## KGeSb (space group #186), (10-12) surface
DFT (r2SCAN) results
remark: may be polar
γ_surf: 0.5 J/m2

## Pt2TlBi (space group #187), (21-30) surface
r²SCAN+rVV10 results
γ_surf: 1.1 J/m2

## LaZn10Al (space group #141), (001) surface
DFT (r2SCAN) results
γ_surf: 1.1 J/m2

## ZnGeAsP (space group #24), (001) surface
DFT (r2SCAN) results
γ_surf: 0.8 J/m2

## L21 Ni2CuSn, (111) surface, outermost layer half a layer of Cu, subsurface Ni
DFT (r2SCAN) results
γ_surf: 1.6 J/m2

## Ta5SeS2 (space group #129), (001) surface
r²SCAN+D4 results
γ_surf: 0.2 J/m2

## RbSnF3 (space group Pnma), (112) surface
DFT (r2SCAN) results
γ_surf: 0.2 J/m2

## TaPd8 (space group #139), (100) surface, 4.1 Å slab
hybrid DFT (HSE06) results
remark: doubtful: it includes the strain energy of another functional's geometry
γ_surf: 1.8 J/m2

## ordered Hg0.25Zn0.75Se (space group #31), (110) surface
DFT (r2SCAN) results
γ_surf: 0.3 J/m2

## MgHg2 (space group #139), (111) surface
DFT (r2SCAN) results
γ_surf: 0.5 J/m2

## ZrTiBi (space group #139), (110) surface, outermost layer half a layer of Ti, subsurface ZrBi
DFT (r2SCAN) results
γ_surf: 1.1 J/m2

## Y3Cu (space group #123), (110) surface, 7.3 Å slab
r²SCAN+SOC results
remark: doubtful: it includes the strain energy of another functional's geometry
γ_surf: 1.0 J/m2

## Tl2MnF5·H2O (space group Cmcm), (100) surface, ending in Tl over F
r²SCAN+U+rVV10 results
γ_surf: 0.3 J/m2

## V2Mn5Co2Ga3 (space group #107), (100) surface
DFT (r2SCAN) results
γ_surf: 1.8 J/m2

## aragonite CaCO3 (space group Pnma), (001) surface, 4.0 Å film
MS-PBEl results
remark: doubtful: it includes the strain energy of another functional's geometry
γ_surf: 0.5 J/m2
observed: CaCO3 (R-3c): surface energy 0.23 J/m² (experimental)

## Hf3CoGe2 (space group #62), (001) surface, 15.4 Å slab
DFT (PBEsol) results
γ_surf: 2.0 J/m2

## CaMgS2 (space group #156), (20-21) surface
DFT (r2SCAN) results
γ_surf: 0.6 J/m2

## Fe6Ta4O19 (space group #162), (10-10) surface
DFT (r2SCAN) results
γ_surf: 0.7 J/m2

## Pt3GaB (space group Cmcm), (130) surface
DFT (r2SCAN) results
γ_surf: 1.0 J/m2

## magnesium chromate(VI) (MgCrO4) (space group #63), (010) surface, treated as non-magnetic
DFT (r2SCAN) results
γ_surf: 0.7 J/m2

## Y2Ni2O7 (space group #227), (211) surface, treated as non-magnetic
DFT (r2SCAN) results
γ_surf: 1.7 J/m2

## CuMgZnF6 (space group #102), (100) surface, outermost layer 3 F, subsurface CuMgZn
DFT (r2SCAN) results
γ_surf: 0.6 J/m2

## NaAgIn2Se4 (space group R-3m), (01-15) surface
r²SCAN+rVV10 results
γ_surf: 0.5 J/m2

## calcium pyrovanadate (Ca2V2O7) (space group #2), (001) surface
DFT (r2SCAN) results
γ_surf: 0.5 J/m2

## CsNaMoO4 (space group #216), (100) surface
r²SCAN+rVV10 results
γ_surf: 0.2 J/m2

## KCu3O2 (space group #164), (0001) surface
r²SCAN+rVV10 results
γ_surf: 0.4 J/m2

## Gd4Co3Ga16 (space group #123), (111) surface
DFT (r2SCAN) results
γ_surf: 1.3 J/m2

## Y2Cu3Ga5 (space group Ibam), (021) surface
DFT (r2SCAN) results
γ_surf: 1.4 J/m2

## Ba2Mg2P3 (space group C2/m), (10-1) surface, ending in Mg over BaP
r²SCAN+rVV10 results
γ_surf: 0.7 J/m2

## ordered Ga0.75Al0.25N (space group #31), (010) surface
DFT (r2SCAN) results
γ_surf: 1.9 J/m2

## Nb5Pd4Au (space group #123), (110) surface, 3.9 Å slab
DFT (r2SCAN) results
γ_surf: 2.1 J/m2

## Pd2AuAl (space group #127), (210) surface
DFT (r2SCAN) results
γ_surf: 1.5 J/m2